First-principles data

GGA-PBE predicts that TiSnO<sub>4</sub> (space group I4<sub>1</sub>md, No. 109) has a unit cell volume of 280.2 Å³ and a number of atoms in the cell of 24.
r²SCAN gives AgY<sub>6</sub>Ge<sub>2</sub>S<sub>14</sub> (space group P1, No. 1) a unit cell volume (Z = 1) of 487.8 Å³.
r²SCAN+D4 gives ZnCN<sub>2</sub> (space group R-3m, No. 166) a unit cell volume (hexagonal axes, Z = 3) of 125.8 Å³ and a volume per atom of 10.48 Å³.
r²SCAN+rVV10 predicts that TaPb<sub>2</sub>F<sub>9</sub> (space group P2<sub>1</sub>3, No. 198) has a unit cell volume of 904.3 Å³ and a number of formula units Z of 4.
HSE06+D3 gives Sb<sub>2</sub>SeTe<sub>2</sub> (space group C2/m, No. 12) a unit cell volume of 304.0 Å³ and a number of formula units Z of 2.
r²SCAN gives AlCo<sub>3</sub> (space group P4/mmm, No. 123) a unit cell volume of 45.40 Å³, a number of atoms in the cell of 4 and a volume per atom of 11.35 Å³.
PET-MAD-S 1.6+D3(BJ) (machine-learned potential) predicts that CdAt2 (space group R-3m) has a unit cell volume (hexagonal axes, 9 atoms) of 337.9 Å³ and a volume per atom of 37.54 Å³.
MACE-MPA-0 (machine-learned potential) predicts that Hg<sub>2</sub>SnSiBi<sub>4</sub> (space group I-4, No. 82) has a unit cell volume of 609.0 Å³, a number of atoms in the cell of 16 and a volume per atom of 38.06 Å³.
HSE gives Gd2La2O3N (space group Pm) a unit cell volume of 127.4 Å³, a number of formula units Z of 1 and a volume per atom of 15.92 Å³.
r²SCAN gives La3ZnIn2 (space group P-3m1) a unit cell volume (Z = 2) of 357.7 Å³ and a volume per atom of 29.81 Å³.
PET-MAD-S 1.6+D3(BJ) (machine-learned potential) predicts that MoW<sub>2</sub>S<sub>6</sub> (space group Cm, No. 8) has a unit cell volume (Z = 2) of 320.4 Å³.
GGA-PBEsol predicts that LaCsP<sub>4</sub>O<sub>12</sub> (space group P2<sub>1</sub>, No. 4) has a unit cell volume of 591.1 Å³ and a number of formula units Z of 2.
GGA-PBE gives Li8Al (space group I4/mmm) a unit cell volume (18 atoms) of 333.9 Å³ and a volume per atom of 18.55 Å³.
r²SCAN+rVV10 gives Ge<sub>2</sub>ZnO<sub>2</sub>Br<sub>2</sub> (space group P-1, No. 2) a unit cell volume (7 atoms) of 131.1 Å³.
HSE gives RuV2O5 (space group C2/c) a unit cell volume of 331.2 Å³ and a number of formula units Z of 4.
HSE gives Mg<sub>3</sub>SrS<sub>4</sub> (space group P4/mmm, No. 123) a unit cell volume (8 atoms) of 163.4 Å³.